First-principles data

| compound | space group | theory | result |
|---|---|---|---|
| Hg₂AsBr | #51 | r²SCAN+rVV10 | abs(C_Q) for Br 138 MHz; frequency of the uppermost Br NQR line 69.8 MHz |
| MnAg₃Br₂F₆ | #12 | r²SCAN+U | abs(C_Q) for Br 165 MHz; frequency of the uppermost Br NQR line 84.1 MHz |
| Mn2Co2NiRhAl2 | P-4m2 | r²SCAN | abs(C_Q) for Ni 0.234 MHz; frequency of the uppermost Ni NQR line 0.117 MHz; main component V_zz of the EFG tensor at Al 0.61 ×10²¹ V/m²; aluminum electric field gradient (EFG) asymmetry parameter 0.83; abs(C_Q) for Al 2.15 MHz; frequency of the uppermost Al NQR line 0.583 MHz |
| Rh₂MnCa₂ | #71 | r²SCAN | abs(C_Q) for Mn 66.6 MHz; frequency of the uppermost Mn NQR line 19.1 MHz; main component V_zz of the EFG tensor at Rh -8.20 ×10²¹ V/m²; rhodium electric field gradient (EFG) asymmetry parameter 0.22 |
| LaMn2C2 | Fddd | r²SCAN | abs(C_Q) for Mn 34.5 MHz; frequency of the uppermost Mn NQR line 10.3 MHz; main component V_zz of the EFG tensor at C 1.37 ×10²¹ V/m²; carbon electric field gradient (EFG) asymmetry parameter 0.50 |
| Al₂Cu₃Mg₂ | #166 | r²SCAN | abs(C_Q) for Al 3.70 MHz; frequency of the uppermost Al NQR line 1.11 MHz |
| Bi₂Pb₂RbCs | #44 | r²SCAN+rVV10 | abs(C_Q) for Bi 607 MHz; frequency of the uppermost Bi NQR line 98.9 MHz |
| GaRuSc | #189 | r²SCAN | abs(C_Q) for Ga 28.5 MHz; frequency of the uppermost Ga NQR line 14.7 MHz |
| GdVO3 | Pnma | r²SCAN+U | abs(C_Q) for V 7.91 MHz; frequency of the uppermost V NQR line 1.69 MHz |
| ZnGe₂F₆ | #15 | r²SCAN | abs(C_Q) for Ge 86.8 MHz; frequency of the uppermost Ge NQR line 13.9 MHz |
| AlTi₂B₂ | #127 | r²SCAN | abs(C_Q) for Al 0.823 MHz; frequency of the uppermost Al NQR line 0.247 MHz; main component V_zz of the EFG tensor at B 0.41 ×10²¹ V/m²; boron electric field gradient (EFG) asymmetry parameter 0.68; abs(C_Q) for B 0.402 MHz; frequency of the uppermost B NQR line 0.216 MHz |
| strontium manganese trioxide (SrMnO₃) | #186 | r²SCAN+U | abs(C_Q) for Mn 16.9 MHz; frequency of the uppermost Mn NQR line 5.07 MHz; main component V_zz of the EFG tensor at O -6.51 ×10²¹ V/m²; oxygen electric field gradient (EFG) asymmetry parameter 0.14; abs(C_Q) for O 4.03 MHz; frequency of the uppermost O NQR line 1.20 MHz |
| RhVTi₂ | #123 | r²SCAN | abs(C_Q) for V 5.31 MHz; frequency of the uppermost V NQR line 1.14 MHz; main component V_zz of the EFG tensor at Rh -5.70 ×10²¹ V/m²; rhodium electric field gradient (EFG) asymmetry parameter 0.00 |
| LaCuNb2O7Br | P4/mmm | r²SCAN+U | abs(C_Q) for Cu 61.4 MHz; frequency of the uppermost Cu NQR line 30.7 MHz; main component V_zz of the EFG tensor at Nb -4.39 ×10²¹ V/m²; niobium electric field gradient (EFG) asymmetry parameter 0.01; abs(C_Q) for Nb 33.9 MHz; frequency of the uppermost Nb NQR line 5.66 MHz |
| C6H5Ag2BrO5S | P21/c | r²SCAN+rVV10 | abs(C_Q) for Br 522 MHz; frequency of the uppermost Br NQR line 262 MHz |
| CaScMg2Pd4 | R-3m | r²SCAN | abs(C_Q) for Sc 3.15 MHz; frequency of the uppermost Sc NQR line 0.675 MHz; main component V_zz of the EFG tensor at Mg 0.34 ×10²¹ V/m²; magnesium electric field gradient (EFG) asymmetry parameter 0.00; abs(C_Q) for Mg 1.61 MHz; frequency of the uppermost Mg NQR line 0.484 MHz |
| In₃Pd₂NiMg₃ | #189 | r²SCAN | abs(C_Q) for Ni 8.88 MHz; frequency of the uppermost Ni NQR line 4.44 MHz; main component V_zz of the EFG tensor at In -7.87 ×10²¹ V/m²; indium electric field gradient (EFG) asymmetry parameter 0.41; abs(C_Q) for In 147 MHz; frequency of the uppermost In NQR line 24.1 MHz |
| ZnYRbBr₆ | #149 | r²SCAN+rVV10 | abs(C_Q) for Br 95.5 MHz; frequency of the uppermost Br NQR line 52.7 MHz |
| BiSr₂CsO₅ | #71 | r²SCAN | abs(C_Q) for Sr 33.0 MHz; frequency of the uppermost Sr NQR line 5.49 MHz; main component V_zz of the EFG tensor at Bi 32.1 ×10²¹ V/m²; bismuth electric field gradient (EFG) asymmetry parameter 0.57; abs(C_Q) for Bi 328 MHz; frequency of the uppermost Bi NQR line 53.2 MHz |
| HfCaCsF₇ | #63 | r²SCAN | abs(C_Q) for Ca 2.37 MHz; frequency of the uppermost Ca NQR line 0.502 MHz; main component V_zz of the EFG tensor at Hf 5.06 ×10²¹ V/m²; hafnium electric field gradient (EFG) asymmetry parameter 0.22; abs(C_Q) for Hf 412 MHz; frequency of the uppermost Hf NQR line 87.9 MHz |
| Hf2O | Pnnm | r²SCAN | abs(C_Q) for O 0.685 MHz; frequency of the uppermost O NQR line 0.192 MHz |
| In₂CoLa₆N | #2 | r²SCAN | abs(C_Q) for In 18.4 MHz; frequency of the uppermost In NQR line 2.88 MHz; main component V_zz of the EFG tensor at N -2.06 ×10²¹ V/m²; nitrogen electric field gradient (EFG) asymmetry parameter 0.01; abs(C_Q) for N 1.02 MHz; frequency of the uppermost N NQR line 0.767 MHz |
| C₁₄H₈Cl₄N₂OS | #2 | r²SCAN+rVV10 | abs(C_Q) for S 34.1 MHz; frequency of the uppermost S NQR line 18.7 MHz |
| OsLi₆O₆ | #148 | r²SCAN | abs(C_Q) for O 4.13 MHz; frequency of the uppermost O NQR line 1.22 MHz |